DFT results

crystal  symmetry  theory  volume of the conventional unit cell [Å³]  number of atoms in the cell
Hf3MnO  Pm-3m  PBEsol  81.15  5